Q: What does r2SCAN, with independent particles give for La5IrSe4 (space group I4/mmm)?
A: The film extinction coefficient at 365 nm is 1.15 and the optical constant n of the film at a wavelength of 365 nm is 2.53.

Q: What does r2SCAN+U with the gap of HSE06, with independent particles give for La2Cu2O5 (space group Pbam)?
A: The film extinction coefficient at 365 nm is 0.40 and the optical constant n of the film at a wavelength of 365 nm is 3.07.

Q: What does r2SCAN, with independent particles give for Ta3NbMo2C2N4 (space group Pm)?
A: The film extinction coefficient at 365 nm is 2.21 and the optical constant n of the film at a wavelength of 365 nm is 3.86.

Q: What does r2SCAN with the gap of HSE06, with independent particles give for magnesium hexaboride (MgB6) (space group Pm-3m)?
A: The film extinction coefficient at 365 nm is 0.28 and the optical constant n of the film at a wavelength of 365 nm is 3.71.

Task: estimate the r2SCAN+rVV10 with the gap of HSE06, with independent particles result for In3AlAs4 (space group P-43m).
Answer: film extinction coefficient at 365 nm 1.39 and optical constant n of the film at a wavelength of 365 nm 3.41

Q: What does r2SCAN with the gap of HSE06, with independent particles give for GaAlSb2 (space group P-4m2)?
A: The film extinction coefficient at 365 nm is 1.56 and the optical constant n of the film at a wavelength of 365 nm is 4.16.

Q: What does r2SCAN+D4, with independent particles give for 1T-hafnium ditelluride?
A: The film extinction coefficient at 365 nm is 0.84 and the optical constant n of the film at a wavelength of 365 nm is 2.66.